Simulation summary

When SnPbGeBr6 [P312, No. 149] is calculated with rev-vdW-DF2, the unit-cell volume (9 atoms) is 297.4 Å³.

When Ba2ZnSe3 [Pnma, No. 62] is calculated with r2SCAN+rVV10, the unit cell volume is 707.3 Å³ and the number of atoms in the cell is 24.

When KYIn2I3Cl3 [P1, No. 1] is calculated with BEEF-vdW, the conventional cell volume (10 atoms) is 418.1 Å³.

We ran HSE06 hybrid DFT on LuAlF6 [Fm-3m, No. 225] and found that its unit-cell volume (32 atoms) is 493.1 Å³.

We ran SevenNet-0 (machine-learned potential) on NaKH2 [R3m, No. 160] and found that its cell volume (hexagonal axes) is 230.0 Å³ and its number of atoms in the cell is 12.

We ran rev-vdW-DF2 on BaAsSi [P-6m2] and found that its cell volume (3 atoms) is 84.98 Å³.

When TiNb7 [I4/mmm, No. 139] is calculated with r2SCAN meta-GGA, the cell volume is 286.4 Å³ and the number of formula units Z is 2.

When antiperovskite Ca3SnO [Pm-3m, No. 221] is calculated with r2SCAN meta-GGA, the cell volume is 111.8 Å³ and the number of formula units Z is 1.

When MnCoNi3 [Cm] is calculated with r2SCAN meta-GGA, the unit cell volume (Z = 2) is 112.6 Å³ and the volume per atom is 11.26 Å³.

When Cs10AsNS8Cl4 [Imm2, No. 44] is calculated with HSEsol, the volume of the conventional unit cell is 1815 Å³ and the number of atoms in the cell is 48.

When LiAg2TlSe2 [P-3m1, No. 164] is calculated with DFT (PBEsol), the cell volume V (Z = 1) is 131.1 Å³.

When AuScSe2 [P3m1] is calculated with DFT (PBEsol) (remark: doubtful), the cell volume (4 atoms) is 98.28 Å³ and the volume per atom is 24.57 Å³.

We ran HSE06 hybrid DFT on LiMn2F9 [P321, No. 150] and found that its cell volume (Z = 1) is 151.4 Å³.

We ran SevenNet-0 (machine-learned potential) on InFeO3 [R-3] and found that its unit cell volume (hexagonal axes, Z = 6) is 358.1 Å³ and its volume per atom is 11.94 Å³.

When Ta8Co2AlGa [P422, No. 89] is calculated with HSE06 hybrid DFT, the unit cell volume (12 atoms) is 195.0 Å³.

When MoPt2Cu [I4/mmm, No. 139] is calculated with EAM (force field), the unit cell volume (Z = 2) is 114.1 Å³ and the volume per atom is 14.26 Å³.

When RbScGeBr3Cl3 [P1, No. 1] is calculated with r2SCAN+D3(BJ), the unit cell volume is 294.2 Å³, the number of formula units Z is 1 and the volume per atom is 32.69 Å³.

When Ta3MoN2 [P3m1] is calculated with r2SCAN meta-GGA, the volume of the conventional unit cell (6 atoms) is 78.53 Å³.

When Ca2YZn3 [P4/mmm, No. 123] is calculated with DFT (PBEsol), the cell volume is 137.6 Å³ and the number of formula units Z is 1.

We ran DFT (PBEsol) on Pd2AgCu2In [P3m1, No. 156] and found that its conventional cell volume (6 atoms) is 89.22 Å³.

When cobalt monosilicide [Pnma, No. 62] is calculated with DFT (PBEsol), the volume of the conventional unit cell is 90.21 Å³, the number of formula units Z is 4 and the volume per atom is 11.28 Å³.

We ran r2SCAN+rVV10 on NdSbTe [P4/nmm] and found that its volume of the conventional unit cell (6 atoms) is 178.9 Å³ and its volume per atom is 29.81 Å³.

When W2S3Se [P3m1, No. 156] is calculated with PBE+D3(BJ), the unit-cell volume is 107.8 Å³, the number of atoms in the cell is 6 and the volume per atom is 17.97 Å³.

When In2B3NAs4 [R3m, No. 160] is calculated with DFT (PBE), the volume of the unit cell (hexagonal axes, Z = 3) is 502.0 Å³ and the volume per atom is 16.73 Å³.

We ran r2SCAN meta-GGA on Ca2ZnMoO6 [R3, No. 146] and found that its volume of the unit cell (hexagonal axes, Z = 3) is 378.0 Å³.

We ran revTPSS on ZrGa [I41/amd, No. 141] and found that its cell volume V is 301.6 Å³, its number of atoms in the cell is 16 and its volume per atom is 18.85 Å³.

We ran N12 on Zr2Au2AlGa [P-4m2, No. 115] and found that its cell volume V is 121.1 Å³ and its number of formula units Z is 1.

We ran r2SCAN+rVV10 on c-boron nitride and found that its cell volume is 47.07 Å³ and its number of atoms in the cell is 8.

When AgHgAsO3 [Cc] is calculated with r2SCAN+D3(BJ), the conventional cell volume is 353.6 Å³, the number of atoms in the cell is 24 and the volume per atom is 14.73 Å³.

We ran DFT (PBE) on caesium selenide [Pnma, No. 62] and found that its cell volume (12 atoms) is 558.3 Å³.

When TaW3S2Se6 [P-6m2, No. 187] is calculated with GFN1-xTB (tight binding), the cell volume is 219.4 Å³, the number of atoms in the cell is 12 and the volume per atom is 18.28 Å³.

When Ta2Nb2VN5 [C2/m, No. 12] is calculated with DFT (PBE), the volume of the conventional unit cell (20 atoms) is 211.1 Å³ and the volume per atom is 10.56 Å³.